crystal & symmetry & system & theory & remark & result & experimental value \\
\hline
Cu$_3$ThLaBaSb$_4$ & R3m, rhombohedral & - & r2SCAN+rVV10 & - & calculated density 7.28 g/cm³; formation energy with respect to competing phases 83 meV/atom; cohesive energy (E$_{coh}$) 4.41 eV per atom; total DOS at the Fermi energy 0.15 per eV per atom & - \\
amorphous Ge16Sb12Ga11Se61 & - & - & a learned potential & - & mass density (ρ) 4.652 g/cm³; number density 34.133 atoms/nm³; average CN 2.832 & - \\
Be$_6$Ge$_2$SiO$_{12}$ & P$\bar{1}$, triclinic & - & r²SCAN & - & calculated density 3.58 g/cm³; formation energy with respect to competing phases 4 meV/atom; cohesive energy (E$_{coh}$) 5.93 eV per atom & - \\
Sc5Au & C2/m & - & r²SCAN & - & calculated density 5.078 g/cm³; average nearest-neighbour interatomic distance 2.925 Å; unit-cell parameter a 11.23 Å; b-axis lattice constant 3.464 Å; length of lattice vector c 7.655 Å; cell angle beta (conventional cell) 112.1 degrees & - \\
ordered ZnSe$_{0.25}$S$_{0.75}$ & R3m, rhombohedral & - & r²SCAN & - & calculated density 4.46 g/cm³; formation energy with respect to competing phases 10 meV/atom; cohesive energy (E$_{coh}$) 3.10 eV per atom & - \\
Ni$_{0.625}$Zn$_{0.375}$TiO$_3$ & R$\bar{3}$, rhombohedral & random mixed crystal & r2SCAN+U & - & calculated density 5.11 g/cm³; relative volume of mixing ΔV$_{mix}$/V$_{Vegard}$ 0.0 % & - \\
NbFeB2 & Pnma & - & r²SCAN & - & calculated density 7.00 g/cm³; formation energy with respect to competing phases 172 meV/atom; cohesive energy (E$_{coh}$) 6.30 eV per atom; total DOS at the Fermi energy 0.39 per eV per atom & - \\
a-Si$_{33.6}$Sr$_{7.9}$O$_{25.8}$N$_{32.8}$ & - & - & r2SCAN+rVV10 & a learned potential made the glass & mass density (ρ) 3.17 g/cm³ & - \\
Sr$_6$YAlB$_6$O$_{18}$ & R$\bar{3}$, rhombohedral & - & r²SCAN & - & calculated density 4.25 g/cm³; formation energy with respect to competing phases -20 meV/atom; cohesive energy (E$_{coh}$) 6.49 eV per atom & - \\
Sr4CoFeN4 & C2/m & - & r²SCAN & - & calculated density 4.40 g/cm³; formation energy with respect to competing phases 25 meV/atom; cohesive energy (E$_{coh}$) 4.29 eV per atom; total DOS at the Fermi energy 0.17 per eV per atom & - \\
TiS$_2$ (titanium disulfide) & P$\bar{3}$m1, trigonal & - & r²SCAN & - & calculated density 3.07 g/cm³; formation energy with respect to competing phases -33 meV/atom; cohesive energy (E$_{coh}$) 5.03 eV per atom & density = 3.27 g/cm³ (C6), cohesive energy = 4.94 eV per atom (heats of formation) \\
Cs3PrN2 & Cmcm & - & r²SCAN & - & calculated density 2.54 g/cm³; formation energy with respect to competing phases 114 meV/atom; total DOS at the Fermi energy 0.64 per eV per atom & - \\